When YSeF (space group P4/nmm) is calculated with rev-vdW-DF2, the unit cell volume (6 atoms) is 106.2 Å³ and the volume per atom is 17.70 Å³. When Th$_{2}$AsON (space group P3m1, No. 156) is calculated with r2SCAN, the unit cell volume is 99.70 Å³ and the number of atoms in the cell is 5.